First-principles data

CaGa4 [I4/mmm] | r2SCAN meta-GGA | reflectivity at 450 nm: 63 % | reflectivity at 550 nm: 61 % | reflectivity at 633 nm: 58 % | reflectivity at 650 nm: 58 %